RbO2Cl in Cmcm, +1% biaxial strain in the (001) plane, other dimensions held by DFT (LDA) => E(ε) − E(0) 0.766 meV/atom, ⟨σ∥⟩ (tension positive) 0.660 GPa
rhombohedral CuAg4Cl5 in R3m, (0001) plane strained biaxially by +1.6% by DFT-PBEsol => E(ε) − E(0) 0.603 meV/atom, ⟨σ∥⟩ (tension positive) 0.341 GPa
tetragonal Tl2MgSiSe4 in I-42m, (001) plane strained biaxially by -1% by DFT-r2SCAN => E(ε) − E(0) 0.993 meV/atom, ⟨σ∥⟩ (tension positive) -0.610 GPa
Sn5GeSi3C3 in Cm, -1% biaxial strain in the (010) plane by CHGNet 0.3.0 (machine-learned potential) => E(ε) − E(0) 1.357 meV/atom, ⟨σ∥⟩ (tension positive) -1.219 GPa
L10 AuCu in P4/mmm, +1.6% uniaxial strain along [110], other dimensions held by EAM (force field) (remark: doubtful: it relaxed to a cell whose proportions differ from the given one's by over 8%) => E(ε) − E(0) 2.595 meV/atom, uniaxial stress (tension positive) 3.577 GPa
tetragonal RbFr2H3 in I4/mmm, (100) plane strained biaxially by -1% by PET-MAD-S 1.6 (machine-learned potential) => E(ε) − E(0) 0.516 meV/atom, ⟨σ∥⟩ (tension positive) -0.264 GPa
tetragonal YLaMg in I4mm, under +2.25% shear between [110] and [001] by PET-MAD-S 1.6 (machine-learned potential) => E(ε) − E(0) 1.401 meV/atom, shear stress σs 0.617 GPa
Zr3Fe2Cu in Cmmm, +2% biaxial strain in the (001) plane, other dimensions held by PET-OMat-S (machine-learned potential) => E(ε) − E(0) 10.80 meV/atom, ⟨σ∥⟩ (tension positive) 5.069 GPa